First-principles data

Formula & Space group & System & Theory & Remark & Result \\
\hline
Y$_{2}$Ir$_{2}$Cu & C2/c, no. 15 & - & r2SCAN & - & plasma frequency 2.92 eV; rms band velocity at the Fermi level 3.69 ×10⁵ m/s; figure of merit ρ$_{0λ}$ 22.9 ×10⁻¹⁶ Ω m²; ω$_{p}$,min 2.43 eV; ħω_p (max) 3.32 eV; ρ$_{0λ}$ along the best axis 17.4 ×10⁻¹⁶ Ω m² \\
ordered Ta$_{2.5}$Nb$_{2.5}$W & C2/m, no. 12 & - & r2SCAN & - & ⟨q$_{Bader}$⟩(Ta) 0.14 e; ⟨q$_{Bader}$⟩(Nb) 0.27 e; ⟨q$_{Bader}$⟩(W) -1.03 e \\
SbO(AsO4) & P212121 & interstitial Sb, in the growth that favours it most & r²SCAN with HSE06 band edges & further charges may be stable & defect formation energy ΔH$_{D}$,q (q = +3, E$_{F}$ = E$_{V}$) -5.04 eV; defect formation energy ΔH$_{D}$,q (q = +2, E$_{F}$ = E$_{V}$) -2.15 eV; defect formation energy ΔH$_{D}$,q (q = +1, E$_{F}$ = E$_{V}$) -0.18 eV \\
Ra$_{4}$CaS$_{5}$ & R$\bar{3}$m, no. 166 & - & r²SCAN+rVV10 & - & m$_{h}$* (ab plane) 2.6 mₑ; effective mass of holes in the c direction 2.8 mₑ \\
CsTlNiI4 & P21/m & - & r²SCAN+U+rVV10 & - & ⟨q$_{Bader}$⟩(Cs) 0.83 e; ⟨q$_{Bader}$⟩(Tl) 0.63 e; ⟨q$_{Bader}$⟩(Ni) 0.74 e; ⟨q$_{Bader}$⟩(I) -0.55 e \\
Li$_{3}$TiV$_{2}$O$_{6}$ & P$\bar{1}$, no. 2 & - & r²SCAN+U & - & largest local spin moment inside an integration sphere 1.73 μB \\
PtSn$_{5}$Se$_{4}$ & I4/mmm, no. 139 & - & r²SCAN+rVV10 & - & incompressibility 62 GPa \\
Tm$_{5}$Pd$_{2}$In$_{4}$ & Pbam, no. 55 & - & r2SCAN & metallic, and in good metals electrons carry most of the heat & K/G 1.91; longitudinal sound velocity 3.65 km s⁻¹; transverse sound velocity 2.03 km s⁻¹; average acoustic velocity 2.26 km s⁻¹; T$_{D}$ 236 K; minimum lattice thermal conductivity 0.53 W/(m K) \\
SrSiN$_{2}$ & Cmce, no. 64 & - & r2SCAN & - & bulk modulus of elasticity 114 GPa \\
C$_{5}$H$_{4}$Cl$_{2}$Cu$_{3}$N$_{3}$ & P2$_{1}$/m, no. 11 & conduction electrons & HSE06 with spin–orbit coupling & - & Seebeck coefficient (1e+18 cm⁻³ doping, 900 K) -730 μV/K; Seebeck coefficient (1e+19 cm⁻³ doping, 900 K) -532 μV/K; Seebeck coefficient (1e+20 cm⁻³ doping, 900 K) -334 μV/K; Seebeck coefficient (1e+21 cm⁻³ doping, 900 K) -137 μV/K \\
film of monoclinic Bi$_{2}$O$_{3}$ (010) on hexagonal MoSe$_{2}$ (0001) & - & - & r²SCAN+rVV10 & - & work of separation (WoS) 0.28 J/m²; minimum distance across the interface d$_{min}$ 3.12 Å; interfacial dipole energy -0.14 eV \\
AgSn$_{2}$GeSe$_{4}$ & P2/m, no. 10 & - & r2SCAN & - & ε$_{1}$ at 633 nm 8.3; Im(ε) at 633 nm 27 \\
Ac2O2(CN2) & P-3m1 & - & r2SCAN & - & ⟨q$_{Bader}$⟩(Ac) 2.26 e; ⟨q$_{Bader}$⟩(C) 1.69 e; ⟨q$_{Bader}$⟩(O) -1.45 e; ⟨q$_{Bader}$⟩(N) -1.65 e \\
Be$_{6}$BC$_{2}$ & Immm, no. 71 & - & r2SCAN & - & incompressibility 183 GPa \\
Sr$_{2}$CdP$_{2}$ & Cmc2$_{1}$, no. 36 & - & DD-r²SCANH+SOC & - & computed smallest valence-to-conduction band gap at the same k-point 1.910 eV \\
Mg$_{3}$AgIn & Pm$\bar{3}$m, no. 221 & - & r2SCAN & - & color coordinate L* 91; CIE a* 0.00; color parameter b* -2; chroma (C*$_{ab}$) 2 \\